| crystal | symmetry | system | method | remark | result |
|---|---|---|---|---|---|
| Pd6PtGa2 | Fmmm | - | DFT (r2SCAN) | - | ε1 at 633 nm -9.6; imaginary dielectric function ε2(633 nm) 17 |
| Tl2SeBr4Cl2 | I4/mmm, tetragonal | - | hybrid DFT (HSE06) | - | calculated band gap Eg 2.4 eV |
| VTe2 | P-6m2 | - | r2SCAN+rVV10 | - | dNN(V–Te) 2.71 Å |
| Ho2ZnS4 | Pnma, orthorhombic | - | DFT (r2SCAN) | without LO-TO splitting | ω_max(Γ) 369 cm⁻¹ |
| Tl4SI2(100) surface | Pbam, orthorhombic | - | r2SCAN+rVV10 | - | surface energy per unit area 0.2 J/m2 |
| Ba8In6O17 | C2/m, monoclinic | - | DFT (r2SCAN) | - | hole effective mass along [10−1] 0.53 mₑ; m*h,b 6.5 mₑ; hole effective mass along [101] 8.9 mₑ |
| SrSn5Te6 | C2/m | (010) surface, 20.2 Å film | HISS | doubtful: it includes the strain energy of another functional's geometry | surface energy per unit area 0.3 J/m2 |
| Ag2In2SeS3 | C2 | S 2p3/2 core level | hybrid DFT (HSE06) | - | binding energy with respect to the top of the valence band 160.73 eV |